Calculated properties

* Ti6Co2Ir (Immm): DFT (r2SCAN) Im ε_inter at ħω = 0.5 eV 75, Im ε_inter at ħω = 0.75 eV 51, Im ε_inter at ħω = 1 eV 40, Im ε_inter at ħω = 1.25 eV 36, Im ε_inter at ħω = 1.5 eV 34, Im ε_inter at ħω = 2 eV 30